Computed values

crystal, symmetry, method, R(450 nm) [%], R(550 nm) [%], R(633 nm) [%], R(650 nm) [%]
orthorhombic PdRu3Zr4, "Pmmm, No. 47", r2SCAN meta-GGA, 45, 47, 52, 52
hexagonal AuC2Nb4Sb, "P-6m2, No. 187", r2SCAN meta-GGA, 51, 53, 56, 57
tetragonal Ag2Br7Rb2Tl, "I4/mmm, No. 139", r2SCAN+rVV10, 4, 3, 21, 25
orthorhombic Ba2GePd, "Amm2, No. 38", r2SCAN meta-GGA, 42, 43, 40, 39